| Compound | Symmetry | Method | Result |
|---|---|---|---|
| CaMnGeO4 | P21/c, No. 14 | r2SCAN+U | unit cell volume 357.8 Å³; number of atoms in the cell 28 |
| AlCu | P3m1, No. 156 | PBE | unit cell volume (Z = 3) 83.62 Å³; volume per atom 13.94 Å³ |
| ScAg8Zn2 | C2/m, No. 12 | r2SCAN | unit cell volume 372.9 Å³; number of atoms in the cell 22 |
| trigonal lithium niobate | - | r2SCAN+rVV10 | unit cell volume (hexagonal axes, Z = 6) 313.7 Å³ |
| platinum digermanide (PtGe2) | Pa-3, No. 205 | r2SCAN | unit cell volume 223.7 Å³; number of formula units Z 4 |
| ordered Sn0.375Ge0.25Si0.375 | P3m1, No. 156 | MACE-MPA-0 (machine-learned potential) | unit cell volume 210.6 Å³; number of atoms in the cell 8; volume per atom 26.33 Å³ |
| IrSn2 | Fm-3m, No. 225 | r2SCAN | unit cell volume (12 atoms) 259.0 Å³ |
| TaNb3Mn8Sn4 | Pm-3m, No. 221 | r2SCAN | unit cell volume 263.8 Å³; number of formula units Z 1; volume per atom 16.49 Å³ |
| Rb3K5Nb8N16 | P1, No. 1 | r2SCAN | unit cell volume 607.4 Å³; number of formula units Z 1 |
| ErPdSn | P-62m, No. 189 | r2SCAN | unit cell volume 190.3 Å³; number of atoms in the cell 9 |
| ordered In0.25Ga0.75Se | P3m1, No. 156 | r2SCAN+D4 | unit cell volume 206.8 Å³; number of atoms in the cell 8 |
| HfVN2 | P-6m2, No. 187 | PBEsol | unit cell volume 40.15 Å³; number of formula units Z 1; volume per atom 10.04 Å³ |
| Sc2Ti13Re4Os2B18 | Cmmm | PBEsol | unit cell volume (78 atoms) 820.6 Å³ |
| AgAuIn2N2I2 | C2, No. 5 | PET-MAD-S 1.6 (machine-learned potential) | unit cell volume (16 atoms) 388.3 Å³ |
| Li2PbNpBr8 | P-1 | r2SCAN+U | unit cell volume (12 atoms) 399.2 Å³ |
| MgIrLi2 | Fmmm, No. 69 | r2SCAN | unit cell volume (16 atoms) 231.6 Å³; volume per atom 14.48 Å³ |
| t-hafnium oxide | - | LDA | unit cell volume 63.56 Å³; number of atoms in the cell 6 |
| germanium dioxide (GeO2) | P63/mmc, No. 194 | HSE06+D3 | unit cell volume 63.90 Å³; number of atoms in the cell 6 |
| Eu3(BH4)3(BO3) | Cmc21, No. 36 | r2SCAN | unit cell volume (Z = 4) 951.3 Å³ |
| TaNbW2Mo4 | P2/m | HSE06 | unit cell volume 128.2 Å³; number of formula units Z 1; volume per atom 16.03 Å³ |
| ZnAl2SnP4 | I-42m, No. 121 | HSE06 | unit cell volume 345.4 Å³; number of formula units Z 2 |
| CaAg2Ga3 | P6/mmm, No. 191 | BEEF-vdW | unit cell volume 123.4 Å³; number of formula units Z 1 |
| Cd2Zn6S6TeSe | Pm | PET-OMAD-S (machine-learned potential) | unit cell volume 351.9 Å³; number of formula units Z 1 |
| HfWZr2Si4 | Pmm2 | HSE06 | unit cell volume 137.4 Å³; number of formula units Z 1 |